Simulation summary

With hybrid DFT (HSE06), we obtain for Ti3Mo2Zr3C8 (P3m1) a cell volume (16 atoms) of 224.3 Å³. Calculations on ZrSSe (P21/m) with PBE+D3(BJ) yield a volume of the conventional unit cell of 139.4 Å³ and a number of atoms in the cell of 6. Calculations on Mg4La2PtCu (Amm2) with DFT-PBEsol yield a volume of the conventional unit cell (16 atoms) of 363.5 Å³ and a volume per atom of 22.72 Å³. Calculations on Ge2AsPSe2 (P-1) with r2SCAN+D3(BJ) yield a volume of the unit cell (12 atoms) of 290.9 Å³. Calculations on RbRu(CN)3 (Fm-3m) with r2SCAN+rVV10 yield a cell volume V of 1107 Å³, a number of atoms in the cell of 64 and a volume per atom of 17.30 Å³. With hybrid DFT (HSE06), we obtain for SrS (P63/mmc) a unit cell volume (4 atoms) of 110.2 Å³ and a volume per atom of 27.54 Å³. Calculations on Mg9Pt4Ge (P63/mmc) with DFT (r2SCAN) yield a volume of the conventional unit cell (28 atoms) of 509.3 Å³. With hybrid DFT (HSE06), we obtain for Fe4Ga3Ge (P4/mmm) (remark: doubtful: it relaxed to a cell whose proportions differ from the given one's by over 8%) a unit cell volume (Z = 1) of 102.6 Å³ and a volume per atom of 12.82 Å³. Calculations on HgGaAlTe4 (C2) with DFT-PBEsol yield a conventional cell volume (Z = 2) of 441.5 Å³. Calculations on SnCl2F2 (Cmce) with r2SCAN+rVV10 yield a conventional cell volume (20 atoms) of 448.2 Å³. With hybrid DFT (HSE06), we obtain for MgPb2SSe2 (P3m1) a cell volume V (Z = 1) of 152.2 Å³. With rMS-RPBEl, we obtain for TiIn (P21/m) a unit cell volume of 77.10 Å³ and a number of atoms in the cell of 4. With DFT-PBEsol, we obtain for Ba2ZnBi2 (Ibam) a volume of the conventional unit cell (Z = 4) of 727.2 Å³. With MACE-MPA-0 (machine-learned potential), we obtain for PdRuSi2 (P21/m) a volume of the conventional unit cell of 113.6 Å³ and a number of atoms in the cell of 8. With SevenNet-0 (machine-learned potential), we obtain for CdHgSe2 (P4/mmm) a conventional cell volume of 97.62 Å³ and a number of formula units Z of 1. With PET-OMAD-S (machine-learned potential), we obtain for ScGaO3 (R3c) a cell volume V (hexagonal axes, 30 atoms) of 317.7 Å³. With BEEF-vdW, we obtain for InGa2N2As (Imm2) a unit cell volume (12 atoms) of 202.1 Å³. Calculations on CoCuAl2 (P4/mmm) with DFT-PBE yield a unit cell volume (Z = 1) of 49.83 Å³. Calculations on B3 BeTe with HSE06+D3 yield a volume of the conventional unit cell of 170.2 Å³, a number of atoms in the cell of 8 and a volume per atom of 21.27 Å³. Calculations on Al2SeS (Cm) with PET-OMat-S+D3(BJ) (machine-learned potential) yield a unit cell volume of 550.4 Å³ and a number of formula units Z of 6. With DFT-PBE, we obtain for In2GaP2Sb (P3m1) a unit-cell volume (6 atoms) of 165.9 Å³ and a volume per atom of 27.66 Å³. Calculations on Ba2AlNbO6 (P4/mmm) with DFT (r2SCAN) yield a volume of the conventional unit cell of 128.7 Å³ and a number of formula units Z of 1. With PET-OMat-S (machine-learned potential), we obtain for La8IrRuZn6 (Cmmm) a unit-cell volume (32 atoms) of 822.1 Å³. Calculations on Ti2CdI4 (C2/m) with DFT (r2SCAN) yield a volume of the unit cell of 496.7 Å³ and a number of formula units Z of 2.